{"formula": "Ba2SrS3", "sg": "P-3m1, trigonal", "xc": "LDA", "conventional cell volume [Å³]": 175.9, "number of formula units Z": 1, "volume per atom [Å³]": 29.32}
{"formula": "AlP5N6", "sg": "P-6m2, hexagonal", "xc": "LDA", "cell volume [Å³]": 149.7, "number of formula units Z": 1}
{"formula": "Ti3Nb3Al2C4", "sg": "P3m1, trigonal", "xc": "r2SCAN", "volume of the conventional unit cell (12 atoms) [Å³]": 157.0}
{"formula": "TaAsO", "sg": "P21/c, monoclinic", "xc": "PBEsol", "volume of the conventional unit cell (Z = 4) [Å³]": 182.6}
{"formula": "Ta3Cu2", "sg": "Fmmm, orthorhombic", "xc": "EAM (force field)", "cell volume V [Å³]": 315.6, "number of formula units Z": 4, "volume per atom [Å³]": 15.78}
{"formula": "sodium lutetium sulfide", "sg": "R-3m, rhombohedral", "xc": "r2SCAN", "cell volume (hexagonal axes, Z = 3) [Å³]": 259.4, "volume per atom [Å³]": 21.62}
{"formula": "half-Heusler ScPdBi", "sg": "F-43m, cubic", "xc": "r2SCAN+rVV10", "unit cell volume (Z = 4) [Å³]": 267.4, "volume per atom [Å³]": 22.28}
{"formula": "cristobalite-type boron arsenate", "sg": "I-4, tetragonal", "xc": "r2SCAN", "unit-cell volume [Å³]": 137.6, "number of formula units Z": 2}
{"formula": "NaCaGa3P4", "sg": "P2221, orthorhombic", "xc": "r2SCAN", "cell volume V [Å³]": 371.5, "number of formula units Z": 2}
{"formula": "MgRuIrSn", "sg": "Imm2", "xc": "r2SCAN+SOC", "conventional cell volume [Å³]": 124.3, "number of formula units Z": 2, "volume per atom [Å³]": 15.54}
{"formula": "BaTlGeH", "sg": "P3m1", "xc": "HSE06", "unit cell volume [Å³]": 98.28, "number of formula units Z": 1}
{"formula": "AgCdSb", "sg": "F-43m", "xc": "PET-OMat-S (machine-learned potential)", "volume of the conventional unit cell [Å³]": 298.1, "number of atoms in the cell": 12}